K2SrZn2H8 (R-3m, No. 166) / r²SCAN / ab-plane effective electron mass 0.63 m_0 / electron effective mass along c 2.2 m_0
CmZnPO (R-3m, No. 166) / r²SCAN / ab-plane effective electron mass 0.88 m_0 / electron effective mass along c 0.41 m_0
KAgIBr6 (P1) / r²SCAN+rVV10 / electron effective mass along [1−10] 0.19 m_0 / electron m* at 24° relative to [110] 31 m_0 / electron m* at 13° relative to the a–b plane normal 38 m_0
LaTmS3 (P21/m) / r²SCAN / b-axis electron effective mass 0.38 m_0 / electron m* at 5° relative to the c axis 0.56 m_0 / m_n* at 5° to the bc-plane normal 0.61 m_0